[r²SCAN+rVV10 with HSE06 band edges] ZnSnSbAs (Cc), tin monovacancy, at the chemical potential limit most favorable to the defect: formation energy with Fermi level at valence band top (charge +2) = 2.06 eV, formation energy with Fermi level at valence band top (charge +1) = 1.82 eV, formation energy with Fermi level at valence band top (charge 0) = 1.42 eV, formation energy with Fermi level at valence band top (charge -1) = 2.47 eV, formation energy with Fermi level at valence band top (charge -2) = 2.79 eV, formation energy with Fermi level at valence band top (charge -3) = 3.73 eV
[r²SCAN] Li2PaMoO6 (P-1): net moment = 0.10 μB/atom
[r²SCAN + spin-orbit coupling] LiBa4CuO4(CO3)2 (I-42m), electrons: highest power factor over relaxation time (300 K) = 7.5 ×10¹⁰ W/(m K² s), highest power factor over relaxation time (600 K) = 13 ×10¹⁰ W/(m K² s), highest power factor over relaxation time (900 K) = 17 ×10¹⁰ W/(m K² s)
[r²SCAN+rVV10] K8Au2O3 (C2/m): mean Bader basin volume (K) = 23.7 Å³, mean Bader basin volume (Au) = 56.6 Å³, mean Bader basin volume (O) = 23.6 Å³
[r²SCAN] Y2MoCoSi2C (Cm): mean Bader charge (Y) = 1.71 e, mean Bader charge (Mo) = 0.24 e, mean Bader charge (Co) = -0.34 e, mean Bader charge (Si) = -0.89 e, mean Bader charge (C) = -1.54 e
[r²SCAN+rVV10] InGaP2(001) [zincblende (100)] grown on titanium disulfide (0001): work of separation = 0.35 J/m², shortest distance across = 2.45 Å, interface dipole = -0.64 eV
[r²SCAN] Am4Pd3Cu (Pmm2): volume = 23.8 Å³/atom
[r²SCAN+U] Eu2ZnVO2Se2 (P3m1): fastest magnon speed = 1.7 km/s, slowest magnon speed = 0.68 km/s
[r²SCAN] Mn4PtB4 (Immm): bulk modulus = 201 GPa
[r²SCAN] cubic GaN: rms displacement along one axis at 298 K (Ga) = 0.058 Å, rms displacement along one axis at 298 K (N) = 0.062 Å
[strained cells' levels (r²SCAN, without spin-orbit coupling)] β-Ga2O3: electrons' deformation potential = 7.4 eV
[HSE06] CdZn3SSe3 (P3m1): calculated band gap = 1.87 eV
[r²SCAN] Mg6Pt2Ga (Immm): nearest neighbours (Pt–Ga) = 2.47 Å, nearest neighbours (Mg–Pt) = 2.62 Å, nearest neighbours (Mg–Ga) = 2.99 Å
[r²SCAN+U] CoFeGe2O6 (C2/c): field gradient Vzz (Ge) = -10.1 ×10²¹ V/m², field gradient's asymmetry (Ge) = 0.44, quadrupole coupling size (Ge) = 47.8 MHz, highest NQR line (Ge) = 7.83 MHz
[r²SCAN] Ca4Mg4Fe3H22 (P-43m): elastic constant (C11) = 126 GPa, elastic constant (C12) = 35.7 GPa, elastic constant (C44) = 49.6 GPa
[r²SCAN] CrS2 (Fd-3m): site moments (Cr) = 2.45 μB, site moments (S) = -0.24 μB